Task: estimate the MACE-MPA-0 (machine-learned potential) result for MgSr (Pm-3m).
Answer: volume of the conventional unit cell 73.31 Å³ and number of formula units Z 1

Task: estimate the r2SCAN result for Li2Ni3Zn4 (P-3m1).
Answer: volume of the unit cell 106.6 Å³, number of formula units Z 1 and volume per atom 11.85 Å³

Task: estimate the PET-OMat-S (machine-learned potential) result for Al3MoPtTi (Amm2).
Answer: unit cell volume 183.5 Å³ and number of atoms in the cell 12

Task: estimate the r2SCAN result for Mg2Pb2SeTe3 (Fmm2).
Answer: unit cell volume 1220 Å³, number of formula units Z 4 and volume per atom 38.13 Å³

Task: estimate the r2SCAN result for Cl2O3SiSr2 (I4/m).
Answer: volume of the conventional unit cell (64 atoms) 1197 Å³ and volume per atom 18.70 Å³

Q: What does r2SCAN+SOC give for As4W3 (I4/mmm)?
A: The unit cell volume is 227.2 Å³, the number of atoms in the cell is 14 and the volume per atom is 16.23 Å³.

Q: What does r2SCAN give for Au2Ca3Ge3 (Cmcm)?
A: The unit-cell volume is 707.2 Å³ and the number of formula units Z is 4.

Task: estimate the SevenNet-l3i5 (machine-learned potential) result for PbCu2O3 (Pmmn).
Answer: unit cell volume (Z = 2) 189.3 Å³ and volume per atom 15.78 Å³

Task: estimate the r2SCAN result for calcium metaborate (Pbcn).
Answer: volume of the unit cell (28 atoms) 307.7 Å³

Q: What does r2SCAN give for Cu2Ga3Hf2 (Cmmm)?
A: The unit cell volume (Z = 4) is 442.7 Å³ and the volume per atom is 15.81 Å³.

Task: estimate the r2SCAN result for F4ORbSb (P-1).
Answer: unit cell volume 252.0 Å³ and number of atoms in the cell 14

Task: estimate the r2SCAN result for As6Au8Ba4BiSn (I-42m).
Answer: unit cell volume 972.8 Å³, number of formula units Z 2 and volume per atom 24.32 Å³

Q: What does PET-OMat-S (machine-learned potential) give for Ag2AlCa3 (P4/mmm)?
A: The unit cell volume (Z = 1) is 154.7 Å³.

Q: What does r2SCAN+U give for Cr2CuKO8 (C2/m)?
A: The unit cell volume is 345.4 Å³ and the number of atoms in the cell is 24.

Task: estimate the r2SCAN result for Ge5Si (I-4m2).
Answer: unit-cell volume (12 atoms) 267.6 Å³

Task: estimate the LDA result for MgHgSn2As2P2 (C2).
Answer: unit-cell volume 408.5 Å³ and number of formula units Z 2